## Cu2Ga2SeTe3 (C2), -3.6% biaxial strain in the (001) plane
hybrid DFT (HSE06) results
longest distance from Te to its first shell of neighbours: 2.627 Å
strain normal to the (001) plane: 3.297 %